Q: What does GAM give for tetragonal Mg5PdIn in P4/mmm?
A: The conventional cell volume is 153.3 Å³ and the number of atoms in the cell is 7.

Task: estimate the PET-MAD-S 1.6 (machine-learned potential) result for monoclinic W4MoN5 in Cm.
Answer: unit cell volume (20 atoms) 202.3 Å³